DFT results

With r²SCAN, we obtain for ordered Ba₀.₂₅Sr₀.₇₅ZrO₃ (#6) a density of states effective mass for electrons of 0.92 m_0, an effective density of states in the conduction band at room temperature of 2.2e+19 per cm³, an energy separation between the two lowest conduction bands of 0.02 eV, a hole effective mass mh* of 3.8 m_0, a mdh* of 7.6 m_0 and an effective valence band density of states (300 K) of 5.2e+20 per cm³. With r²SCAN, we obtain for Rb₂BaNp₂O₇ (#139) a density of states effective mass for electrons of 6.3 m_0, an effective density of states in the conduction band at room temperature of 4e+20 per cm³, a ΔE to next CB (same spin) of 0.05 eV, a hole effective mass mh* of 2.6 m_0, a mdh* of 3.4 m_0 and an effective valence band density of states (300 K) of 1.6e+20 per cm³. Calculations on Mn3V2O8 (I-4) with r2SCAN+U yield a density of states effective mass for electrons of 12 m_0, an effective density of states in the conduction band at room temperature of 1.1e+21 per cm³, a ΔE to next CB (same spin) of 0.01 eV, an energy offset to the CBM of the other spin channel of 0.11 eV, a hole effective mass mh* of 4.3 m_0 and a mdh* of 6.6 m_0. Calculations on Na₄Be₃O₅ (#15) with r²SCAN yield a density of states effective mass for electrons of 0.50 m_0, an effective density of states in the conduction band at room temperature of 8.9e+18 per cm³, an energy separation between the two lowest conduction bands of 2.39 eV, a hole effective mass mh* of 5.9 m_0, a mdh* of 7.8 m_0 and an effective valence band density of states (300 K) of 5.5e+20 per cm³. With r²SCAN, we obtain for Li₁₀N₃Br (#187) a density of states effective mass for electrons of 0.46 m_0, an effective density of states in the conduction band at room temperature of 7.9e+18 per cm³, an energy separation between the two lowest conduction bands of 1.32 eV, a hole effective mass mh* of 2.3 m_0, a mdh* of 3.3 m_0 and an effective valence band density of states (300 K) of 1.5e+20 per cm³. With r2SCAN+rVV10, we obtain for Ca₂Ag₃Cl₈ (#12) a density of states effective mass for electrons of 11 m_0, an effective density of states in the conduction band at room temperature of 8.6e+20 per cm³, a ΔE to next CB (same spin) of 3.62 eV, a hole effective mass mh* of 11 m_0, a mdh* of 15 m_0 and an effective valence band density of states (300 K) of 1.4e+21 per cm³. Calculations on La₄FeSb₂S₁₀ (#57) with r²SCAN yield a density of states effective mass for electrons of 3.2 m_0, an effective density of states in the conduction band at room temperature of 1.4e+20 per cm³, a ΔE to next CB (same spin) of 0.02 eV, a hole effective mass mh* of 2.7 m_0, a mdh* of 3.3 m_0 and an effective valence band density of states (300 K) of 1.5e+20 per cm³. With r²SCAN, we obtain for KPrP₄O₁₂ (#15) a density of states effective mass for electrons of 0.53 m_0, an effective density of states in the conduction band at room temperature of 9.6e+18 per cm³, an energy separation between the two lowest conduction bands of 0.21 eV, a hole effective mass mh* of 6.5 m_0, a mdh* of 8.5 m_0 and an effective valence band density of states (300 K) of 6.2e+20 per cm³. With r2SCAN+U, we obtain for RaMnF₆ (#166) a density of states effective mass for electrons of 7.6 m_0, an effective density of states in the conduction band at room temperature of 5.2e+20 per cm³, a ΔE to next CB (same spin) of 0.00 eV, an energy offset to the CBM of the other spin channel of 0.70 eV, a hole effective mass mh* of 5.2 m_0 and a mdh* of 6.8 m_0. Calculations on BaTi₄O₉ (#59) with r²SCAN yield a density of states effective mass for electrons of 2.9 m_0, an effective density of states in the conduction band at room temperature of 1.2e+20 per cm³, an energy separation between the two lowest conduction bands of 0.00 eV, a hole effective mass mh* of 5.9 m_0, a mdh* of 8.6 m_0 and an effective valence band density of states (300 K) of 6.3e+20 per cm³. Calculations on PbSbO₂At (#63) with r²SCAN yield a density of states effective mass for electrons of 0.47 m_0, an effective density of states in the conduction band at room temperature of 8.1e+18 per cm³, an energy separation between the two lowest conduction bands of 0.01 eV, a hole effective mass mh* of 0.60 m_0, a mdh* of 3.7 m_0 and an effective valence band density of states (300 K) of 1.8e+20 per cm³. With r2SCAN+U, we obtain for Li2V3O6 (P1) a density of states effective mass for electrons of 21 m_0, an effective density of states in the conduction band at room temperature of 2.4e+21 per cm³, a ΔE to next CB (same spin) of 0.06 eV, a hole effective mass mh* of 5.1 m_0, a mdh* of 7.5 m_0 and an effective valence band density of states (300 K) of 5.2e+20 per cm³.